{"formula": "TlRuO3", "sg": "R-3", "case": "double counting: following, kelvin: 600", "xc": "PBEsol+DMFT at 600 K", "magnetic-ion contribution to the states at the poorer edge of the DMFT gap (0 if there is no gap or a wide band sets it) [%]": 0.0}
{"formula": "TiCrAs", "sg": "I4/mmm", "case": "double counting: fixed, kelvin: 600", "xc": "PBEsol+DMFT at 600 K with a fixed double counting", "magnetic-ion contribution to the states at the poorer edge of the DMFT gap (0 if there is no gap or a wide band sets it) [%]": 0.0}
{"formula": "Co8Cu3Ni3", "sg": "No. 166", "xc": "PBEsol+DMFT at 600 K with a fixed double counting", "magnetic-ion contribution to the states at the poorer edge of the DMFT gap (0 if there is no gap or a wide band sets it) [%]": 0.0}
{"formula": "Hg2Pd3VS6", "sg": "P-3m1", "case": "j: 0.2, double counting: fixed, kelvin: 600", "xc": "PBEsol+DMFT at 600 K with J = 0.2 eV and a fixed double counting", "magnetic-ion contribution to the states at the poorer edge of the DMFT gap (0 if there is no gap or a wide band sets it) [%]": 0.0}
{"formula": "spinel MnO2", "case": "double counting: following, kelvin: 600", "xc": "PBEsol+DMFT at 600 K", "magnetic-ion contribution to the states at the poorer edge of the DMFT gap (0 if there is no gap or a wide band sets it) [%]": 57, "DMFT average long-lived local moment per Mn atom [Bohr magnetons]": 2.9}
{"formula": "RaTi2As2O", "sg": "P4/mmm", "xc": "PBEsol+DMFT at 600 K with a fixed double counting", "magnetic-ion contribution to the states at the poorer edge of the DMFT gap (0 if there is no gap or a wide band sets it) [%]": 0.0}
{"formula": "AsMnPd", "sg": "No. 189", "case": "double counting: fixed, kelvin: 600", "xc": "PBEsol+DMFT at 600 K with a fixed double counting", "magnetic-ion contribution to the states at the poorer edge of the DMFT gap (0 if there is no gap or a wide band sets it) [%]": 0.0}
{"formula": "AsNV3", "sg": "No. 63", "case": "double counting: fixed, kelvin: 600", "xc": "PBEsol+DMFT at 600 K with a fixed double counting", "magnetic-ion contribution to the states at the poorer edge of the DMFT gap (0 if there is no gap or a wide band sets it) [%]": 0.0}
{"formula": "CoNSr", "sg": "No. 63", "case": "double counting: following, kelvin: 600", "xc": "PBEsol+DMFT at 600 K", "magnetic-ion contribution to the states at the poorer edge of the DMFT gap (0 if there is no gap or a wide band sets it) [%]": 0.0}
{"formula": "Mn2Se4Zn", "sg": "No. 227", "case": "double counting: fixed, kelvin: 600", "xc": "PBEsol+DMFT at 600 K with a fixed double counting", "magnetic-ion contribution to the states at the poorer edge of the DMFT gap (0 if there is no gap or a wide band sets it) [%]": 0.0}
{"formula": "AlAs2LiMn", "sg": "No. 115", "case": "double counting: following, kelvin: 600", "xc": "PBEsol+DMFT at 600 K", "magnetic-ion contribution to the states at the poorer edge of the DMFT gap (0 if there is no gap or a wide band sets it) [%]": 25}
{"formula": "Fe6NRh2", "sg": "No. 65", "case": "double counting: fixed, kelvin: 600", "xc": "PBEsol+DMFT at 600 K with a fixed double counting", "magnetic-ion contribution to the states at the poorer edge of the DMFT gap (0 if there is no gap or a wide band sets it) [%]": 0.0, "DMFT average long-lived local moment per Fe atom [Bohr magnetons]": 2.3}